Simulation summary

monoclinic BaBiO4B (space group C2/m) | r2SCAN shifted to the HSE06 gap | refractive index (589 nm, nearly ⊥ bc plane): 1.95 | n(589 nm) at 5° from c: 2.02 | n_b(589 nm): 2.05
orthorhombic PdCs2Po2 (space group Immm) | r2SCAN+rVV10 shifted to the HSE06 gap | refractive index at 589 nm for light polarized along a: 4.77 | n_b(589 nm): 3.63 | c-axis refractive index at 589 nm: 2.39
CuSb6O8(SO4)2 (space group P-1) | r2SCAN+rVV10 shifted to the HSE06 gap | refractive index at 589 nm for light polarized at 42° to b: 1.97 | n(589 nm) at 42° from c: 2.04 | real part of the refractive index at 589 nm with the electric field 43° off the a axis: 2.11
monoclinic AuSbP2O8 (space group C2/m) | r2SCAN shifted to the HSE06 gap | n_b(589 nm): 1.70 | real part of the refractive index at 589 nm with the electric field 31° off the a axis: 1.70 | n(589 nm) at 42° from c: 1.78
K2TeBr6 (space group P4/mnc) | r2SCAN+rVV10 shifted to the HSE06 gap | n_⊥c (λ = 589 nm): 2.43 | c-axis refractive index at 589 nm: 2.41
orthorhombic KSr4B3O9 (space group Ama2) | r2SCAN shifted to the HSE06 gap | refractive index at 589 nm for light polarized along a: 1.70 | n_b(589 nm): 1.70 | c-axis refractive index at 589 nm: 1.73
Rb3La2UTe6 (space group C2/m) | r2SCAN+rVV10 shifted to the HSE06 gap | refractive index at 589 nm nearly normal to the ab plane: 2.34 | n_b(589 nm): 2.38 | real part of the refractive index at 589 nm with the electric field 5° off the a axis: 2.38
trigonal MnBiSbO6 (space group P-31c) | r2SCAN+U shifted to the HSE06 gap | n_⊥c (λ = 589 nm): 2.52 | c-axis refractive index at 589 nm: 2.49